According to r2SCAN+rVV10, MgSn3Se4S2Cl2 in P-3m1 has a total spin moment of 0.00 μB per formula unit.

According to PBEsol+SOC, Cr2MoCo in Fm-3m (remark: doubtful; another spin order may be lower) has a total spin moment of 2.97 μB per formula unit.

According to DFT-r2SCAN, Zr7Te in Fm-3m has a total spin moment of 0.00 μB per formula unit.

At the DFT-PBEsol level, Fe2HfMn2Si4Zr in C222, no. 21 (remark: another spin order may be lower) shows a total spin moment of 5.95 μB per formula unit.